Computed values

Formula, Symmetry, Theory, Remark, Result
Zr3HfSe8, #25, PBE+D3(BJ), -, volume of the conventional unit cell 309.7 Å³; number of formula units Z 1; volume per atom 25.80 Å³
MoPb2, P6422, MACE-MPA-0 (machine-learned potential), -, unit cell volume (9 atoms) 203.0 Å³; volume per atom 22.56 Å³
Zr3Pd4P4, #121, HSE06, -, conventional cell volume (Z = 2) 377.7 Å³
CS14, #166, SevenNet-l3i5+D3(BJ) (machine-learned potential), -, unit cell volume (hexagonal axes) 1092 Å³; number of formula units Z 3
Mg3PtAu2, #123, r2SCAN, -, volume of the conventional unit cell 100.8 Å³; number of atoms in the cell 6
Hf2InN, #194, r2SCAN, -, unit cell volume (Z = 2) 133.6 Å³
Nb2WMo2, R-3m, PET-MAD-S 1.6 (machine-learned potential), -, volume of the unit cell (hexagonal axes) 250.8 Å³; number of atoms in the cell 15
CaMgPt6, #225, r2SCAN, -, unit-cell volume (Z = 4) 511.7 Å³
Hf3Si5, #187, r2SCAN, -, unit cell volume 144.7 Å³; number of atoms in the cell 8
Nb2Ni2Al, #65, r2SCAN, -, unit cell volume 142.3 Å³; number of formula units Z 2
In2SiSTe2, #42, PBEsol, doubtful, volume of the conventional unit cell 648.9 Å³; number of formula units Z 4
AuBe2, #139, r2SCAN, -, cell volume (6 atoms) 74.04 Å³
CdCuZn2O4, #10, r2SCAN, -, cell volume V (8 atoms) 85.64 Å³; volume per atom 10.70 Å³
Mg4La4CdAg3In4, #215, r2SCAN, -, volume of the unit cell (16 atoms) 403.5 Å³
Ti2ZnGa, P4/mmm, rSCAN, -, conventional cell volume 61.08 Å³; number of atoms in the cell 4; volume per atom 15.27 Å³
zincblende InP, -, PET-MAD-S 1.6+D3(BJ) (machine-learned potential), -, unit cell volume 202.9 Å³; number of formula units Z 4
WHfTiO6, #1, MACE-MPA-0 (machine-learned potential), -, volume of the conventional unit cell 199.4 Å³; number of atoms in the cell 9; volume per atom 22.16 Å³
Al8Te2Se3S3, #156, revPBE+D3(BJ), -, conventional cell volume 382.6 Å³; number of atoms in the cell 16
Ni6BSn2, #225, GAM, -, unit-cell volume (Z = 4) 437.8 Å³
La2Ru2Al, #64, r2SCAN, -, unit-cell volume 443.2 Å³; number of atoms in the cell 20
BaPtSb2, #10, HISS+SOC, -, volume of the unit cell 118.0 Å³; number of atoms in the cell 4
AgRhF4, #65, optB88-vdW, -, unit-cell volume (12 atoms) 175.4 Å³; volume per atom 14.61 Å³
Bi2HgO4, #12, r²SCAN+rVV10, -, cell volume V (14 atoms) 256.9 Å³
MgZnO2, #123, PET-MAD-S 1.6 (machine-learned potential), -, unit cell volume 38.09 Å³; number of formula units Z 1